compound, space group, system, theory, result
ScSbO4, I41/a, -, r²SCAN+D3(BJ), lowest optical phonon at the zone centre (negative if imaginary) -100.4 cm⁻¹; mean electronic relative permittivity 4.642; long-wavelength refractive index (mean over directions) 2.154; birefringence (extraordinary less ordinary index) -0.073
monoclinic InSb3SeTe5, "Pm, monoclinic", -, PET-OMat-S+D3(BJ) (machine-learned potential), lowest optical phonon at the zone centre (negative if imaginary) 42.61 cm⁻¹
cubic TaNbMo2, "F-43m, cubic", -, SevenNet-l3i5 (machine-learned potential), lowest optical phonon at the zone centre (negative if imaginary) 113.4 cm⁻¹
Ti4Pt4In2BiSb, I-4, +3% uniaxial strain along [110], GGA-PBEsol, lowest optical phonon at the zone centre (negative if imaginary) 69.65 cm⁻¹
RbKZnTe, F-43m, -, optB88-vdW, lowest optical phonon at the zone centre (negative if imaginary) 58.21 cm⁻¹
monoclinic CsLiSnBr4Cl2, "C2, monoclinic", -, GGA-PBEsol, lowest optical phonon at the zone centre (negative if imaginary) 28.38 cm⁻¹
cubic Au3Cu, "Pm-3m, cubic", +1.2% shear strain between [110] and [001], r²SCAN, lowest optical phonon at the zone centre (negative if imaginary) 77.82 cm⁻¹
trigonal InGa5Sb6, "P3m1, trigonal", -, r²SCAN, lowest optical phonon at the zone centre (negative if imaginary) 28.07 cm⁻¹
trigonal NbMoS3Se, "P3m1, trigonal", -, HSE06+D3(BJ), lowest optical phonon at the zone centre (negative if imaginary) 34.39 cm⁻¹
monoclinic Ba2CdIn2O6, "C2/m, monoclinic", -, r²SCAN+D3(BJ)-ATM, lowest optical phonon at the zone centre (negative if imaginary) -113.7 cm⁻¹; mean electronic relative permittivity 4.492; long-wavelength refractive index (mean over directions) 2.119
monoclinic Mg2C3, "C2/m, monoclinic", "+3% biaxial strain in the (100) plane, other dimensions held", HSE, lowest optical phonon at the zone centre (negative if imaginary) 210.3 cm⁻¹
tetragonal GaAl6BN8, "P-4m2, tetragonal", -, PET-OMat-S (machine-learned potential), lowest optical phonon at the zone centre (negative if imaginary) 196.7 cm⁻¹; mean lattice thermal conductivity at 300 K 52.94 W/(m K); lattice thermal conductivity across the c axis at 300 K 52.66 W/(m K); lattice thermal conductivity along the c axis at 300 K 53.51 W/(m K); mean lattice thermal conductivity at 300 K with a single isotope of each element 54.29 W/(m K)
Li3YSc2S3Te3, P31m, +1.6% biaxial strain in the (10-10) plane, r²SCAN, lowest optical phonon at the zone centre (negative if imaginary) 70.05 cm⁻¹
Cd3Hg2Se5, I-4m2, -2% uniaxial strain along [100], GGA-PBEsol, lowest optical phonon at the zone centre (negative if imaginary) 19.48 cm⁻¹
trigonal Pt3Cu2, "P-3m1, trigonal", -, r²SCAN, lowest optical phonon at the zone centre (negative if imaginary) 34.76 cm⁻¹
cubic La3SnO, "Pm-3m, cubic", "+1.6% biaxial strain in the (001) plane, other dimensions held", GGA-PBEsol, lowest optical phonon at the zone centre (negative if imaginary) 89.79 cm⁻¹